First-principles data

We ran MS-PBEl on infinite-layer SrCuO2 (space group P4/mmm) and found that its conventional cell volume (4 atoms) is 54.55 Å³ and its volume per atom is 13.64 Å³.
When tetragonal intermetallic Mg2Sc2Pd3Pt9 (space group I4/mmm) is calculated with r2SCAN, the conventional cell volume (Z = 2) is 494.4 Å³.
We ran r2SCAN on rhombohedral intermetallic BaZn2Ga (space group R-3m) and found that its conventional cell volume (hexagonal axes) is 295.1 Å³, its number of atoms in the cell is 12 and its volume per atom is 24.59 Å³.
When rhombohedral Rh4P4SeS3 (space group R3) is calculated with BEEF-vdW, the conventional cell volume (hexagonal axes) is 573.0 Å³ and the number of formula units Z is 3.
We ran Stillinger-Weber (force field) on orthorhombic cadmium mercury sulfide (Cd2HgS3) (space group Imm2) and found that its conventional cell volume is 299.2 Å³ and its number of atoms in the cell is 12.
When orthorhombic RaSbO2Cl (space group Cmcm) is calculated with r2SCAN, the conventional cell volume is 449.2 Å³, the number of formula units Z is 4 and the volume per atom is 22.46 Å³.
When monoclinic ordered Al1.5Ga0.5S2Te (space group Cm) is calculated with SevenNet-0 (machine-learned potential), the conventional cell volume (20 atoms) is 518.1 Å³.
We ran r2SCAN on trigonal Zr30In5CBi18 (space group P-31m) and found that its conventional cell volume is 1236 Å³ and its number of formula units Z is 1.